{"formula": "rhombohedral Hg₂Cd₂SeTe₃", "sg": "R3m", "xc": "PBEsol", "unit cell volume (hexagonal axes) [Å³]": 788.4, "number of formula units Z": 3}